Computed values

Crystal	Space group	Method	E(VB) − E(VB−1) [eV]
Ag8TiS6	Pmn21, orthorhombic	r2SCAN	0.00
Zn3P2S8	P-3m1, trigonal	r2SCAN	0.15
(PCl4)(Cl3)	P-421m	r2SCAN+rVV10	0.00
C4H10Cl4S2Te	P21, monoclinic	r2SCAN+rVV10	0.06
CaGa2S4	P21/c, monoclinic	r2SCAN	0.00
C9H18ClNO2	P21, monoclinic	r2SCAN+rVV10	0.00
Cs2Rb3NaCl6	C2/m, monoclinic	r2SCAN+rVV10	0.00
C20H24	R-3	r2SCAN+rVV10	0.00
Na2Li8U11W2O44	P-1, triclinic	r2SCAN	0.05
Sr2AgO2Cl	R-3m, rhombohedral	r2SCAN	0.00
Ra2MgP2	Cmc21, orthorhombic	r2SCAN+rVV10	0.15
RbUSbO6	Imma, orthorhombic	r2SCAN	0.17
BiCdO3	R3, rhombohedral	r2SCAN	0.96
K3VO(CO3)(O2)2	Cm, monoclinic	r2SCAN	0.20
SrErInBr6	P-31c	r2SCAN+rVV10	0.45
Ca6P2NBr3	C2/m, monoclinic	r2SCAN+rVV10	0.01
C10H11NO2S	P-1	r2SCAN+rVV10	0.00
TiF4	Pnma	r2SCAN+rVV10	0.00
Ba2O(OH)2	C2/m, monoclinic	r2SCAN	0.22
Ca2UO5	P21/c, monoclinic	r2SCAN	0.00
RhPTe	P21/c, monoclinic	r2SCAN	0.69
In2SiSeS2	C2/m	r2SCAN+rVV10	0.28
TlPa(BO3)2	C2/c, monoclinic	r2SCAN	0.03
Na3Pr2SmSe6	C2/m, monoclinic	r2SCAN+rVV10	0.00
C19H16N2OS	P1, triclinic	r2SCAN+rVV10	0.29
Na3Zn2SbO6	C2/m, monoclinic	r2SCAN	0.00
Cs2MgI2Br2	I4/mmm, tetragonal	r2SCAN+rVV10	0.22
NaLi3Ce2Se6	C2/m	r2SCAN	0.36
K4BaU3O12	Im-3m, cubic	r2SCAN	0.00
YGeS3	P21/c, monoclinic	r2SCAN	0.21
Cd2V2O7	P-1, triclinic	r2SCAN	0.01
AsCl5	Pmmn, orthorhombic	r2SCAN+rVV10	0.00